Computed values

Formula	Symmetry	Functional	Result
MgInCu3Ag	#160	r2SCAN meta-GGA	unit cell volume (hexagonal axes, 18 atoms) 278.8 Å³; volume per atom 15.49 Å³
fluorite-type PtAl2	Fm-3m	DFT (PBEsol)	unit cell volume 207.1 Å³; number of formula units Z 4
MgAu6Sb	#225	r2SCAN+rVV10	unit cell volume (32 atoms) 580.5 Å³; volume per atom 18.14 Å³
TiTaNbC3	#156	DFT-LDA	cell volume V 62.94 Å³; number of atoms in the cell 6
Rb2Sb2SSe3	P1	DFT (PBEsol)	conventional cell volume 277.9 Å³; number of formula units Z 1
Hf2Ta3	#12	rev-vdW-DF2	unit cell volume (10 atoms) 195.1 Å³; volume per atom 19.51 Å³
Al4NAs3	Amm2	SevenNet-0 (machine-learned potential)	unit-cell volume 310.7 Å³; number of atoms in the cell 16
Ti2Ta	I4/mmm	DFT (PBE)	unit-cell volume 105.4 Å³; number of atoms in the cell 6
AgBS2	#12	HISS	volume of the conventional unit cell 288.7 Å³; number of formula units Z 4; volume per atom 18.04 Å³
ZnCdSi2As4	#82	r2SCAN meta-GGA	cell volume 363.2 Å³; number of formula units Z 2; volume per atom 22.70 Å³
Al2InSb3	#36	HSE06 hybrid DFT	cell volume (Z = 4) 745.3 Å³
Li2HfN2	#164	MS2	cell volume 48.59 Å³; number of atoms in the cell 5
LaEuMn2O6	P4/mmm	DFT (PBEsol)	volume of the unit cell 111.2 Å³; number of atoms in the cell 10
ZrSnO4	#65	r2SCAN+rVV10	unit cell volume (12 atoms) 149.4 Å³; volume per atom 12.45 Å³
Bi2YInO6	#7	DFT (PBEsol)	unit cell volume 290.1 Å³; number of atoms in the cell 20
Pb5SnSe3Te3	#156	GFN1-xTB (tight binding)	volume of the conventional unit cell (12 atoms) 326.9 Å³; volume per atom 27.24 Å³
Cu9Mg8Fe3Sb4O27	#150	r2SCAN+U	unit cell volume (Z = 1) 602.3 Å³; volume per atom 11.81 Å³
NaLaTiReO6	P21	HSE06 hybrid DFT	unit cell volume (20 atoms) 237.2 Å³
Mn2Sn(PO4)3	#167	r2SCAN+U	cell volume V (hexagonal axes, 108 atoms) 1342 Å³
AgWF8	#11	r2SCAN+U	volume of the unit cell (20 atoms) 323.4 Å³
Nb2TiVSi4	#25	DFT (PBEsol)	unit cell volume 117.3 Å³; number of formula units Z 1
Cu2InGaS4	#121	DFT (PBEsol)	unit cell volume 311.2 Å³; number of formula units Z 2
indium metal	#139	AM05	unit cell volume 51.82 Å³; number of atoms in the cell 2; volume per atom 25.91 Å³
Al2Mo5	#166	EAM (force field)	unit cell volume (hexagonal axes) 339.3 Å³; number of formula units Z 3
strontium hydride fluoride	#129	DFT (PBEsol)	unit cell volume 96.75 Å³; number of atoms in the cell 6
Ti6AgAu	#200	LAK	cell volume V 138.2 Å³; number of atoms in the cell 8; volume per atom 17.28 Å³
CaMg5Sb2As2	#164	r2SCAN+rVV10	unit-cell volume 245.0 Å³; number of formula units Z 1
ScGaN2	#8	r2SCAN meta-GGA	volume of the conventional unit cell 252.9 Å³; number of formula units Z 6; volume per atom 10.54 Å³
germanium monohydride	#166	rev-vdW-DF2	cell volume (hexagonal axes) 204.9 Å³; number of atoms in the cell 12
Y4Ir2CuAg	#123	r2SCAN meta-GGA	volume of the conventional unit cell (8 atoms) 166.9 Å³
Al5P4As	#119	PET-OMAD-S+D3(BJ) (machine-learned potential)	unit cell volume 407.9 Å³; number of formula units Z 2; volume per atom 20.40 Å³
HfMo3N4	#139	MACE-MPA-0 (machine-learned potential)	unit cell volume (16 atoms) 173.6 Å³